A S substitutional on O (SO) in CaO$_{2}$ (space group C2/c) was studied in HSE, where its transition level above valence band (+2/+1) equals 0.12 eV, its transition level below conduction band (+2/+1) equals 5.18 eV, its transition level above valence band (+1/0) equals 1.37 eV and its transition level below conduction band (+1/0) equals 3.93 eV.

The complex formed by an Y substitutional on Hf and a Ti substitutional on Hf (YHf–TiHf) in ZrHfO$_{4}$ (space group Pc) (chemically ordered alloy) was studied in r²SCAN, where its transition level above valence band (0/-1) equals 0.13 eV, its transition level above valence band (-1/-2) equals 3.52 eV and its transition level above valence band (-2/-3) equals 4.40 eV.

Interstitial F in MgF2 (space group Pbcn) was studied in r2SCAN with HSE06 band edges, where its transition level above valence band (+1/0) equals 1.27 eV, its transition level below conduction band (+1/0) equals 8.39 eV, its transition level above valence band (0/-1) equals 3.13 eV and its transition level below conduction band (0/-1) equals 6.53 eV.

The complex formed by an interstitial F atom and a Zr substitutional on Si (F$_\text{i}$–Zr$_\text{Si}$) in low quartz (SiO$_{2}$) was studied in PBE0 (remark: Zr_Si–F_i can rearrange into a lower defect), where its transition level above valence band (0/-1) equals 2.33 eV.

Al on Mg's site in Mg2(SeO3)F2 (space group Pnma) was studied in r2SCAN with HSE06 band edges, where its transition level above valence band (+1/0) equals 4.60 eV, its transition level below conduction band (+1/0) equals 2.21 eV, its transition level above valence band (0/-1) equals 4.87 eV, its transition level below conduction band (0/-1) equals 1.94 eV, its transition level above valence band (-1/-3) equals 5.85 eV and its transition level below conduction band (-1/-3) equals 0.96 eV.

Fe on Be's site in orthorhombic BeSiN2 (space group Pna21) was studied in HSE, where its transition level above valence band (+1/0) equals 2.29 eV, its transition level below conduction band (+1/0) equals 4.22 eV, its transition level above valence band (0/-1) equals 4.97 eV, its transition level below conduction band (0/-1) equals 1.53 eV, its transition level above valence band (-1/-2) equals 6.17 eV and its transition level below conduction band (-1/-2) equals 0.33 eV.

Within r2SCAN with HSE06 band edges, Ni on V's site in CaV2O6 (space group C2/m) is found to have a transition level above valence band (+2/+1) of 0.72 eV, a transition level below conduction band (+2/+1) of 3.79 eV, a transition level above valence band (+1/0) of 1.57 eV, a transition level below conduction band (+1/0) of 2.94 eV, a transition level above valence band (0/-1) of 2.82 eV and a transition level below conduction band (0/-1) of 1.69 eV.

The complex formed by a Mg substitutional on Si and a B substitutional on C (MgSi–BC) in 4H-SiC was studied in HSE (remark: B_C–Mg_Si(+3) can rearrange into a lower defect; B_C–Mg_Si can rearrange into a lower defect), where its transition level above valence band (+3/-1) equals 0.70 eV and its transition level below conduction band (+3/-1) equals 2.44 eV.